Q: What does SevenNet-l3i5 (machine-learned potential) give for NiPdAuZn in Pmmm, orthorhombic (remark: doubtful: the cell and its end members may not have kept one structure)?
A: The formation energy referenced to the P4/mmm phases of Ni2AuZn and Pd2AuZn is -3.127 meV per atom.